At the r²SCAN with HSE06 band edges level, the point defect K_{Ba} in barium platinum titanium oxide Ba4PtTi2O10 [Cmce] (on the 8f position with (x, y, z) = (0, 0.23, 0.1)) (remark: further charges may be stable) shows an emission linewidth at room temperature for electron capture by the 0 charge state of 0.58 eV.
According to r²SCAN+U, the calcium bismuth manganese oxide Ca3BiMn4O12 [Pm] has an elastic constant C46 of 1.9 GPa.